We ran rev-vdW-DF2 on SeTaTe₃Zr in P3m1 and found that its cell volume V (6 atoms) is 161.9 Å³ and its volume per atom is 26.98 Å³.

We ran HISS on Ti₃ReNi₂ intermetallic in P4/mmm and found that its unit cell volume is 82.77 Å³ and its number of atoms in the cell is 6.

We ran MACE-MPA-0+D3(BJ) (machine-learned potential) on Cd₃Zn₄Se₇ (cadmium zinc selenide) in R3m and found that its unit-cell volume (hexagonal axes) is 1061 Å³ and its number of atoms in the cell is 42.

When barium metatantalate in P3̄1m is calculated with r2SCAN, the cell volume V (9 atoms) is 140.9 Å³.

When AsGeLi in R3̄m is calculated with r²SCAN+rVV10, the volume of the unit cell (hexagonal axes) is 336.1 Å³ and the number of formula units Z is 6.

We ran r2SCAN on LiMg₈Pd₂Pt₄Zn in P2/m and found that its cell volume V is 253.6 Å³, its number of formula units Z is 1 and its volume per atom is 15.85 Å³.

When Ba₂Pd₄InSb₃ (barium palladium indium antimonide) in P4̄m2 is calculated with r2SCAN, the volume of the conventional unit cell is 244.1 Å³ and the number of formula units Z is 1.

When Ge₆S₃SeSn₂Te₄ in Pm is calculated with PET-OMat-S (machine-learned potential), the unit cell volume is 420.6 Å³, the number of atoms in the cell is 16 and the volume per atom is 26.29 Å³.

We ran PBEsol on Ga₄Al₃N₇ (gallium aluminum nitride) in R3m and found that its unit cell volume (hexagonal axes, Z = 3) is 461.4 Å³.

When GeMg₃Te₄ in I4̄2m is calculated with r²SCAN+rVV10, the cell volume (Z = 2) is 550.4 Å³.

We ran r2SCAN on Na₃BiO₄ (sodium bismuth oxide) in I4̄2m and found that its unit cell volume is 269.4 Å³ and its number of formula units Z is 2.

When Cl₃IO₄Pu₄ in I4mm is calculated with r2SCAN, the volume of the unit cell is 502.8 Å³, the number of formula units Z is 2 and the volume per atom is 20.95 Å³.

We ran PBEsol on Ni₅Co₂Pt₄ intermetallic in Cm and found that its unit cell volume (Z = 2) is 269.9 Å³.

When cubic silver phosphate is calculated with r²SCAN+rVV10, the unit cell volume (Z = 2) is 214.2 Å³.

We ran r²SCAN-L on Cu₂GeS₂Te₂Zn in Fmm2 and found that its volume of the conventional unit cell is 730.0 Å³ and its number of formula units Z is 4.

When hafnium tetrachloride in P2/c is calculated with PET-OMAD-S+D3(BJ) (machine-learned potential), the cell volume V is 254.0 Å³ and the number of atoms in the cell is 10.

We ran PBEsol on β-nickel monoaluminide and found that its unit cell volume (Z = 1) is 23.44 Å³.

When CdIn2Cl6 in P312 is calculated with r²SCAN+rVV10, the volume of the unit cell (Z = 1) is 261.5 Å³.

When SrMnRuAs₂ (strontium manganese ruthenium arsenide) in I4̄m2 is calculated with r2SCAN, the cell volume V (Z = 2) is 200.4 Å³.

We ran r²SCAN+U on LiMoO₇P₂ in C2 and found that its volume of the conventional unit cell (22 atoms) is 249.0 Å³.

We ran PET-OMat-S (machine-learned potential) on Pt₂Ni₃Sn₄ intermetallic in P3m1 and found that its unit cell volume (Z = 1) is 161.5 Å³.

When GeO₆TaY in P3̄1m is calculated with SevenNet-l3i5 (machine-learned potential), the cell volume V (Z = 2) is 227.7 Å³.

When Ta₃NbC₄ (tantalum niobium carbide) in Pm3̄m is calculated with PET-OMAD-S (machine-learned potential), the volume of the unit cell is 87.68 Å³ and the number of formula units Z is 1.

We ran r2SCAN on CsRb3Ni2Bi4 in Amm2 and found that its conventional cell volume is 738.8 Å³ and its number of atoms in the cell is 20.

When TiV₂Al₂ intermetallic in P4/mbm is calculated with r2SCAN, the unit cell volume is 154.0 Å³, the number of formula units Z is 2 and the volume per atom is 15.40 Å³.

When iron(II) fluoride in C2/m is calculated with PBEsol (remark: not the ground state), the volume of the conventional unit cell (18 atoms) is 221.4 Å³.

When V₁₆AlIn intermetallic in C2/m is calculated with PET-MAD-S 1.6 (machine-learned potential), the conventional cell volume is 506.3 Å³ and the number of atoms in the cell is 36.

When WNiAl intermetallic in Cmmm is calculated with r2SCAN, the unit cell volume (12 atoms) is 161.9 Å³.

We ran PBEsol on TiTaRuAl intermetallic in P4mm and found that its conventional cell volume (4 atoms) is 62.52 Å³.

We ran r2SCAN on NbFeCoSi in F-43m and found that its cell volume is 198.9 Å³ and its number of atoms in the cell is 16.

We ran PBE on CNZr₂ in R3̄m and found that its conventional cell volume (hexagonal axes) is 150.5 Å³, its number of formula units Z is 3 and its volume per atom is 12.54 Å³.

We ran r²SCAN+rVV10 on Sr2VO4F in P21/c and found that its unit cell volume (32 atoms) is 489.9 Å³.